Simulation summary

| Formula | Symmetry | Case | Functional | Remark | Result |
|---|---|---|---|---|---|
| YIn(BO3)2 | R-3 | at 300 K | r²SCAN | - | frequency below which phonons contribute 50% of κL 78 cm-1; frequency below which phonons contribute 90% of κL 183 cm-1 |
| CHfSeZr | R3m | - | r²SCAN | - | enthalpy of formation -1.37 eV per atom |
| HfZrO4 | Pc | Al on Hf's site next to Mg on Hf's site, an ordered alloy | HSE | the host may rearrange around Al_Hf–Mg_Hf(-1) | complex binding energy ((Al(Hf)-Mg(Hf))′ formed from Al(Hf)× + Mg(Hf)′, energy released on pairing) 1.44 eV |
| SrAgP (0001) on top of HfSe2 (0001) | - | - | r2SCAN+rVV10 | - | ideal work of separation (W_sep) 0.907 J/m²; minimum interfacial distance 2.89 Å; interface dipole barrier -3.15 eV |
| CTi2Tl MAX phase | - | - | r²SCAN | - | Ti 3d PDOS at EF (states/eV/Ti atom) 0.47; Tl 6s PDOS at EF (states/eV/Tl atom) 0.030; Tl 6p PDOS at EF (states/eV/Tl atom) 0.099; C 2p PDOS at EF (states/eV/C atom) 0.020 |
| La4B4Cl5 | C2/m | - | r²SCAN | - | ħω_p 1.89 eV; root mean square (RMS) electron velocity on the Fermi surface 6.76 ×10⁵ m/s; ρλ 98.0 ×10⁻¹⁶ Ω m²; minimum unscreened plasma frequency 0.37 eV; Drude plasma energy (maximum over directions) 3.22 eV; product of bulk resistivity and mean free path (ρ0λ) along the optimal axis 34.8 ×10⁻¹⁶ Ω m² |
| SiS2 (100)/Bi2Te2S (0001) heterointerface | - | - | r2SCAN+rVV10 with HSE06 band edges | - | valence band step from Bi2Te2S to SiS2 -1.62 eV; conduction band step from Bi2Te2S to SiS2 2.02 eV |
| Al3As2B5N6 | Pmm2 | - | r2SCAN+D3(BJ) | - | mean atomic volume 13.0 Å^3/atom |
| Mg7O24Si8 | C2/m | CB electrons | r2SCAN+SOC | The electrons are so heavy that they may hop rather than move in bands, which the calculation assumes | Seebeck coefficient at 900 K and a carrier concentration of 1e+18 cm⁻³ -711 μV K⁻¹; Seebeck coefficient at 900 K and a carrier concentration of 1e+19 cm⁻³ -513 μV K⁻¹; Seebeck coefficient at 900 K and a carrier concentration of 1e+20 cm⁻³ -312 μV K⁻¹; Seebeck coefficient at 900 K and a carrier concentration of 1e+21 cm⁻³ -94 μV K⁻¹ |
| AsCdGePSn | P1 | - | r2SCAN+rVV10 | without scattering by electrons | κ_lat along the a axis at 300 K from the phonon Boltzmann equation in r2SCAN 3.92 W/m·K; b-axis κl at T = 300 K obtained by solving the BTE with the r²SCAN functional 3.51 W/m·K; c-axis κ_lat at 300 K from first-principles Boltzmann transport (r²SCAN) 2.60 W/m·K; direction-averaged phonon thermal conductivity of the isotopically pure crystal at 300 K from the Boltzmann transport equation with r2SCAN 3.34 W/m·K; r2SCAN-BTE phonon thermal conductivity at 300 K, maximised over all directions 3.92 W/m·K |
| NbC (100) on top of NbP (001) | - | - | r2SCAN+rVV10 | - | minimum interfacial distance 2.28 Å |
| AlGa2InO6 (110) | C2/c | 13.0 Å slab | SevenNet-0 (machine-learned potential) | - | surface energy per unit area 0.80 J/m² |